Simulation summary

At the OFR2 level, Co3V2O8 [P-1] (remark: another spin order may be lower) shows a net magnetic moment of 9.00 μB/formula unit.
At the r2SCAN+U level, Ru2VO5 [P1] shows a net magnetic moment of 0.00 μB/formula unit.
According to DFT (r2SCAN), Sm2Rh3Ge [R-3m] (remark: 4f moments left out) has a net magnetic moment of 0.00 μB/formula unit.
At the DFT (PBE) level, NdPtSn [P-62m] (remark: 4f moments left out) shows a net magnetic moment of 0.00 μB/formula unit.